First-principles data

Task: estimate the r²SCAN result for orthorhombic Co3Se8Ta2 (space group No. 55).
Answer: states at the Fermi level 0.20 per eV per atom

Task: estimate the r²SCAN result for tetragonal LaPt4Sn3Sr2 (space group No. 115).
Answer: states at the Fermi level 0.45 per eV per atom

Q: What does r²SCAN give for tetragonal InNiSc2 (space group No. 123)?
A: The states at the Fermi level is 0.52 per eV per atom.

Task: estimate the r²SCAN result for BaCuS2 (space group P4/nmm).
Answer: states at the Fermi level 0.42 per eV per atom

Task: estimate the r²SCAN+rVV10 result for monoclinic CrMo2Te6 (space group No. 12).
Answer: states at the Fermi level 0.31 per eV per atom

Task: estimate the r²SCAN result for YScRhPt (space group P4mm).
Answer: states at the Fermi level 0.50 per eV per atom

Task: estimate the r²SCAN result for rhombohedral Cu2IrMg4 (space group No. 166).
Answer: states at the Fermi level 0.41 per eV per atom

Q: What does r²SCAN+U give for cubic Ba2MnO6Sc (space group No. 225)?
A: The states at the Fermi level is 0.40 per eV per atom.

Q: What does r²SCAN+rVV10 give for BaYbPBr (space group R3m)?
A: The states at the Fermi level is 0.79 per eV per atom.

Q: What does r²SCAN give for orthorhombic BiZr2 (space group No. 63)?
A: The states at the Fermi level is 0.71 per eV per atom.

Task: estimate the r²SCAN+rVV10 result for hexagonal CsSe2Yb (space group No. 194).
Answer: states at the Fermi level 0.74 per eV per atom

Q: What does r²SCAN give for BaAu6Sn8 (space group R-3)?
A: The states at the Fermi level is 0.44 per eV per atom.